DFT results

| Crystal | Symmetry | Method | Result |
|---|---|---|---|
| Cd1 I3 Li1 | C2/m, monoclinic | r2SCAN+D3(BJ) | unit cell volume 736.1 Å³; number of atoms in the cell 20 |
| Ca2 In3 Mg1 Sr2 | R3m, rhombohedral | PET-OMat-S (machine-learned potential) | unit cell volume (hexagonal axes) 762.2 Å³; number of formula units Z 3 |
| MgSb2O4 | P42/mbc | r2SCAN+rVV10 | unit cell volume (Z = 4) 422.5 Å³ |
| Mo1 Nb1 | Cmmm, orthorhombic | MACE-MPA-0 (machine-learned potential) | unit cell volume (Z = 2) 67.14 Å³ |
| In1 Li1 O6 Si2 | C2/c, monoclinic | HSE06 | unit cell volume (Z = 4) 452.8 Å³ |
| Ag2 Be1 Br4 | I-42m, tetragonal | PBEsol | unit cell volume (14 atoms) 393.1 Å³; volume per atom 28.08 Å³ |
| In1 Pd2 Sr1 | Pmmn, orthorhombic | SevenNet-l3i5 (machine-learned potential) | unit cell volume (Z = 2) 191.7 Å³ |
| Al1 Pt1 Ti1 W5 | Pmm2, orthorhombic | r2SCAN | unit cell volume 124.5 Å³; number of atoms in the cell 8 |
| lithium bismuthate | R3c, rhombohedral | PBEsol | unit cell volume (hexagonal axes) 349.1 Å³; number of formula units Z 6 |
| Pb2HgSeTe2 | P-3m1 | PBE | unit cell volume 188.7 Å³; number of formula units Z 1 |
| yttrium oxide sulfide | P6_3/mmc, hexagonal | rev-vdW-DF2 | unit cell volume (10 atoms) 164.3 Å³; volume per atom 16.43 Å³ |
| Cd1 Mg5 | P-62m, hexagonal | r2SCAN | unit cell volume 130.0 Å³; number of atoms in the cell 6 |
| Ag1 As2 Cu1 O2 Th2 | P-4m2, tetragonal | SevenNet-l3i5 (machine-learned potential) | unit cell volume 141.2 Å³; number of formula units Z 1; volume per atom 17.65 Å³ |
| N1 Sc1 Zr1 | P-6m2, hexagonal | MS-PBEl | unit cell volume 96.49 Å³; number of formula units Z 2 |
| KCu3O2 | P-3m1 | r2SCAN | unit cell volume 109.3 Å³; number of atoms in the cell 6; volume per atom 18.21 Å³ |
| 2H-tin(IV) sulfide | P-3m1, trigonal | PBE+D3(BJ) | unit cell volume (3 atoms) 67.70 Å³ |
| Hf4TiAl3 | Fmmm | optPBE-vdW | unit cell volume (32 atoms) 614.7 Å³ |
| sphalerite-type cadmium selenide | - | PET-MAD-S 1.6+D3(BJ) (machine-learned potential) | unit cell volume 226.9 Å³; number of formula units Z 4 |
| Ca3 N4 Sr1 Zn2 | Amm2, orthorhombic | SevenNet-0 (machine-learned potential) | unit cell volume 343.7 Å³; number of formula units Z 2 |
| MgBiSbF8 | Cm | LDA | unit cell volume (22 atoms) 289.4 Å³ |
| Gd2SnO5 | R3m | r2SCAN+rVV10 | unit cell volume (hexagonal axes) 2569 Å³; number of formula units Z 24 |
| Ca1 Hf1 Na1 Nb1 O6 | F-43m, cubic | PBEsol | unit cell volume 516.7 Å³; number of formula units Z 4 |
| La2CF | P-3m1 | r2SCAN | unit cell volume 178.3 Å³; number of atoms in the cell 8; volume per atom 22.29 Å³ |
| AgGaSiTe4 | I-4 | r2SCAN | unit cell volume (Z = 2) 446.3 Å³; volume per atom 31.88 Å³ |